DFT results

Task: estimate the r²SCAN result for Si2B2O7 [C2].
Answer: cell volume 304.7 Å³, number of atoms in the cell 22 and volume per atom 13.85 Å³

Q: What does BEEF-vdW give for Zr6SiAs2 [P-62m]?
A: The cell volume is 179.7 Å³ and the number of atoms in the cell is 9.

Q: What does vdW-DF give for cubic MgTaO3 [Pm-3m, No. 221]?
A: The cell volume (Z = 1) is 65.05 Å³.

Task: estimate the GGA-PBEsol result for orthorhombic TaAu5 [Amm2, No. 38].
Answer: cell volume 204.0 Å³ and number of formula units Z 2

Task: estimate the PET-MAD-S 1.6 (machine-learned potential) result for monoclinic InAl3P3As [Cm, No. 8].
Answer: cell volume 357.1 Å³ and number of formula units Z 2

Task: estimate the r²SCAN result for monoclinic Sr2RhO5 [P21/c, No. 14].
Answer: cell volume (64 atoms) 857.6 Å³

Q: What does DFT-LDA give for orthorhombic FeNiB2 [Amm2, No. 38]?
A: The cell volume is 60.28 Å³ and the number of formula units Z is 2.

Task: estimate the GGA-PBEsol result for monoclinic FeSe2I [C2/m, No. 12].
Answer: cell volume (Z = 2) 179.4 Å³ and volume per atom 22.43 Å³

Task: estimate the rVV10 result for monoclinic V2MoO8 [Cm, No. 8].
Answer: cell volume (Z = 2) 297.0 Å³ and volume per atom 13.50 Å³

Task: estimate the r²SCAN+rVV10 result for orthorhombic Ba3Ni [Cmmm, No. 65].
Answer: cell volume 380.5 Å³, number of formula units Z 2 and volume per atom 47.56 Å³

Q: What does DFT-LDA give for cubic Sc2Pd6B [Fm-3m, No. 225]?
A: The cell volume (Z = 4) is 513.0 Å³.

Q: What does GGA-PBE give for orthorhombic Fe2PtNi5 [Pmmm, No. 47]?
A: The cell volume (Z = 1) is 94.44 Å³ and the volume per atom is 11.80 Å³.

Q: What does r²SCAN give for orthorhombic Al2BiSbO8 [Cmmm, No. 65]?
A: The cell volume is 255.8 Å³ and the number of formula units Z is 2.

Task: estimate the MACE-MPA-0 (machine-learned potential) result for hexagonal Co2PBr [P-6m2, No. 187].
Answer: cell volume 60.66 Å³ and number of formula units Z 1

Task: estimate the r²SCAN result for YOsO4 [P21/c].
Answer: cell volume 291.4 Å³ and number of atoms in the cell 24

Task: estimate the GGA-PBEsol result for tetragonal RhNi6Au [P4/mmm, No. 123].
Answer: cell volume (8 atoms) 93.48 Å³

Q: What does GGA-PBE give for orthorhombic Ca2NbNi3Sb3 [Imm2, No. 44]?
A: The cell volume (Z = 2) is 371.2 Å³.

Q: What does HSE give for tetragonal Ta3Cr5 [P4/mmm, No. 123]?
A: The cell volume is 110.0 Å³, the number of formula units Z is 1 and the volume per atom is 13.75 Å³.

Task: estimate the r²SCAN+U result for cubic LuNi2O4 [Fd-3m, No. 227].
Answer: cell volume 635.6 Å³ and number of atoms in the cell 56

Q: What does r²SCAN+rVV10 give for LiYTeS [P3m1]?
A: The cell volume (4 atoms) is 105.2 Å³.

Task: estimate the r²SCAN result for monoclinic SnMgGe2N4 [Cm, No. 8].
Answer: cell volume (16 atoms) 215.0 Å³ and volume per atom 13.44 Å³

Task: estimate the PET-OMAD-S (machine-learned potential) result for Cu2IrGa [P4/mmm].
Answer: cell volume (4 atoms) 50.47 Å³ and volume per atom 12.62 Å³

Q: What does GGA-PBEsol give for hexagonal Hf5Ta [P-62m, No. 189]?
A: The cell volume (Z = 1) is 125.6 Å³ and the volume per atom is 20.94 Å³.

Task: estimate the r²SCAN+rVV10 result for hexagonal Na6SbP [P-6m2, No. 187].
Answer: cell volume 206.8 Å³ and number of formula units Z 1